Calculated properties

- rhombohedral Pt4Ag [R-3m]: r²SCAN density of states at the Fermi energy including spin-orbit interaction 1.06 per eV per atom
- tetragonal Ca2CoPtN [P4/mmm]: r²SCAN density of states at the Fermi energy including spin-orbit interaction 0.02 per eV per atom, E_coh (SOC) 4.49 eV/atom
- tetragonal GdAu2 [I4/mmm]: r²SCAN density of states at the Fermi energy including spin-orbit interaction 0.39 per eV per atom
- monoclinic Cu2ZrTe3 [C2/m]: r2SCAN+rVV10 density of states at the Fermi energy including spin-orbit interaction 0.03 per eV per atom
- tetragonal MgPdPt4Sb [P4/mmm]: r²SCAN density of states at the Fermi energy including spin-orbit interaction 0.36 per eV per atom
- monoclinic EuTh4As5 [C2/m]: r2SCAN+rVV10 density of states at the Fermi energy including spin-orbit interaction 0.55 per eV per atom
- rhombohedral SnPo [R3m]: r2SCAN+rVV10 density of states at the Fermi energy including spin-orbit interaction 0.008 per eV per atom
- orthorhombic YHfIr [Pnma]: r²SCAN density of states at the Fermi energy including spin-orbit interaction 0.77 per eV per atom, E_coh (SOC) 6.35 eV/atom
- monoclinic Ca3Au2Ge4 [C2/m]: r²SCAN density of states at the Fermi energy including spin-orbit interaction 0.40 per eV per atom
- stibiopalladinite (Pd5Sb2): r²SCAN density of states at the Fermi energy including spin-orbit interaction 0.33 per eV per atom
- orthorhombic La5Ga2Sn2 [Cmce]: r²SCAN density of states at the Fermi energy including spin-orbit interaction 0.64 per eV per atom
- YAuAl [P-6m2]: r²SCAN density of states at the Fermi energy including spin-orbit interaction 0.33 per eV per atom
- Ta4NbV [C2/m]: r²SCAN density of states at the Fermi energy including spin-orbit interaction 1.10 per eV per atom, E_coh (SOC) 6.84 eV/atom
- Ru3PtAl4 [R-3m]: r²SCAN density of states at the Fermi energy including spin-orbit interaction 0.28 per eV per atom, E_coh (SOC) 5.63 eV/atom
- cubic TiMnFeSb [F-43m]: r²SCAN density of states at the Fermi energy including spin-orbit interaction 0.84 per eV per atom
- rhombohedral YSc3Au4 [R-3m]: r²SCAN density of states at the Fermi energy including spin-orbit interaction 0.58 per eV per atom
- monoclinic Sn6PTe3S2 [C2/m]: r2SCAN+rVV10 density of states at the Fermi energy including spin-orbit interaction 0.30 per eV per atom
- tetragonal Ca2IrInN [P4/mmm]: r²SCAN density of states at the Fermi energy including spin-orbit interaction 0.53 per eV per atom
- orthorhombic YSc3Sb4 [Cmmm]: r2SCAN+rVV10 density of states at the Fermi energy including spin-orbit interaction 0.13 per eV per atom
- hexagonal BaAg3Te3 [P63/m]: r2SCAN+rVV10 density of states at the Fermi energy including spin-orbit interaction 0.50 per eV per atom
- orthorhombic Sc5Pt2Au [Pbam]: r²SCAN density of states at the Fermi energy including spin-orbit interaction 0.89 per eV per atom
- tetragonal KAuIn3 [I4mm]: r²SCAN density of states at the Fermi energy including spin-orbit interaction 0.44 per eV per atom
- monoclinic TlCuPaSe4 [P21/m]: r2SCAN+rVV10 density of states at the Fermi energy including spin-orbit interaction 0.13 per eV per atom
- Ni5Ir2Ga [Fmmm]: r²SCAN density of states at the Fermi energy including spin-orbit interaction 1.05 per eV per atom